According to DFT-LDA, Ga₂Al₂SrBaO₈ [P-3] has a unit-cell volume of 190.1 Å³ and a number of atoms in the cell of 14.
According to PET-OMat-S (machine-learned potential), TaB₃ [C2/m] has a cell volume (16 atoms) of 157.6 Å³.